Mg8SeSTe6 [Pm], +1% uniaxial strain along [010] by r²SCAN -> lowest zone-center optical phonon frequency (negative if imaginary) 44.28 cm-1
Rb₂SiH₆ [Fm3̄m] by PET-OMAD-S (machine-learned potential) -> lowest zone-center optical phonon frequency (negative if imaginary) 86.21 cm-1
Na2InGaH4 [Amm2] by PET-OMAD-S+D3(BJ) (machine-learned potential) -> lowest zone-center optical phonon frequency (negative if imaginary) 56.65 cm-1
Y₂Cu₂GeSn [P6̄m2], at the lattice parameters of La₂Cu₂GeSn by SevenNet-l3i5 (machine-learned potential) -> lowest zone-center optical phonon frequency (negative if imaginary) -55.48 cm-1
BaCu₂Al [P6₃/mmc] by HSE -> lowest zone-center optical phonon frequency (negative if imaginary) 29.79 cm-1
CsSnGaF₆ [P1], under uniaxial strain of -1.2% in the [001] direction by GGA-PBEsol -> lowest zone-center optical phonon frequency (negative if imaginary) 45.15 cm-1
YInSe₂ [R3m] by rVV10 -> lowest zone-center optical phonon frequency (negative if imaginary) 45.82 cm-1
Na₂BiOF₅ [I4mm] by SevenNet-0 (machine-learned potential) -> lowest zone-center optical phonon frequency (negative if imaginary) -105.5 cm-1
wurtzite magnesium telluride, biaxially strained by -1.5% in the (0001) plane by r²SCAN -> lowest zone-center optical phonon frequency (negative if imaginary) 40.02 cm-1, orientation-averaged phonon thermal conductivity at 300 K 14.33 W/(m·K), κ_L (⊥ c, 300 K) 13.37 W/(m·K), lattice thermal conductivity in the c direction at 300 K 16.24 W/(m·K), isotropic average of the lattice thermal conductivity tensor at 300 K in the absence of isotopic disorder 15.02 W/(m·K)
Ga₂AlN₃ [C222₁] by r²SCAN -> lowest zone-center optical phonon frequency (negative if imaginary) 185.6 cm-1, orientation-averaged phonon thermal conductivity at 300 K 99.77 W/(m·K), isotropic average of the lattice thermal conductivity tensor at 300 K in the absence of isotopic disorder 106.5 W/(m·K)
MgIn₂SiSe₆ [R3̄] by SevenNet-l3i5 (machine-learned potential) -> lowest zone-center optical phonon frequency (negative if imaginary) 62.81 cm-1
HgZn₄S₂Se₃ [R3m] by HISS -> lowest zone-center optical phonon frequency (negative if imaginary) 29.32 cm-1